With MACE-MPA-0 (machine-learned potential), we obtain for Pb₂AlTaO₆ [R3̄, No. 148] a unit-cell volume (hexagonal axes) of 376.3 Å³ and a number of formula units Z of 3. Calculations on SrMoF₆ [C2/m, No. 12] with r2SCAN+U yield a cell volume V (Z = 2) of 325.1 Å³. With r²SCAN, we obtain for Zr₆PdBi₂ [P6̄2m, No. 189] a cell volume V of 204.8 Å³, a number of atoms in the cell of 9 and a volume per atom of 22.75 Å³. With r²SCAN, we obtain for In₄BiSb₃ [I4mm, No. 107] a unit cell volume (16 atoms) of 487.5 Å³ and a volume per atom of 30.47 Å³. With MS0, we obtain for Ta₂Mo₅ [R3̄m, No. 166] a volume of the conventional unit cell (hexagonal axes) of 336.8 Å³ and a number of formula units Z of 3. With HSE06, we obtain for RhMn3Ag2 [Amm2] (remark: not the ground state) a unit cell volume (12 atoms) of 198.7 Å³. Calculations on GaAlS₃ [Cm, No. 8] with MACE-MPA-0 (machine-learned potential) yield a cell volume (20 atoms) of 391.7 Å³ and a volume per atom of 19.58 Å³. Calculations on B₃AsP₂ [Imm2, No. 44] with r2SCAN+rVV10 yield a cell volume V (12 atoms) of 147.0 Å³ and a volume per atom of 12.25 Å³.